- tetragonal Sr4AsP2 (space group I-42d, #122): r2SCAN+rVV10 partial DOS of Sr 4d states at E_F per eV and Sr atom 0.31, partial DOS of As 4s states at E_F per eV and As atom 0.008, partial DOS of As 4p states at E_F per eV and As atom 1.81, partial DOS of P 3p states at E_F per eV and P atom 1.55
- rhombohedral Ba2Pt5Au12 (space group R-3m, #166): r2SCAN partial DOS of Ba 5d states at E_F per eV and Ba atom 0.29, partial DOS of Pt 5d states at E_F per eV and Pt atom 0.66, partial DOS of Au 5d states at E_F per eV and Au atom 0.097
- ThCr2Si2-type BaPd2As2: r2SCAN partial DOS of Ba 5d states at E_F per eV and Ba atom 0.34, partial DOS of Pd 4d states at E_F per eV and Pd atom 0.36, partial DOS of As 4s states at E_F per eV and As atom 0.040, partial DOS of As 4p states at E_F per eV and As atom 0.43
- orthorhombic Y3Rh6Si5 (space group Pmmn, #59): r2SCAN partial DOS of Y 4d states at E_F per eV and Y atom 0.46, partial DOS of Rh 4d states at E_F per eV and Rh atom 0.31, partial DOS of Si 3p states at E_F per eV and Si atom 0.27
- orthorhombic ZrTi2 (space group Cmcm, #63): r2SCAN partial DOS of Zr 4d states at E_F per eV and Zr atom 0.63, partial DOS of Ti 3d states at E_F per eV and Ti atom 0.87
- La6Pd2Au (space group Immm): r2SCAN partial DOS of La 5d states at E_F per eV and La atom 1.01, partial DOS of La 4f states at E_F per eV and La atom 0.11, partial DOS of Pd 4d states at E_F per eV and Pd atom 0.11, partial DOS of Au 5d states at E_F per eV and Au atom 0.11
- Y6As2PS3 (space group C2/m): r2SCAN partial DOS of Y 4d states at E_F per eV and Y atom 0.52, partial DOS of As 4s states at E_F per eV and As atom 0.004, partial DOS of As 4p states at E_F per eV and As atom 0.085, partial DOS of P 3p states at E_F per eV and P atom 0.065, partial DOS of S 3p states at E_F per eV and S atom 0.069
- rhombohedral W2Mn3Fe (space group R-3m, #166): r2SCAN partial DOS of W 5d states at E_F per eV and W atom 0.67, partial DOS of Mn 3d states at E_F per eV and Mn atom 0.68, partial DOS of Fe 3d states at E_F per eV and Fe atom 0.60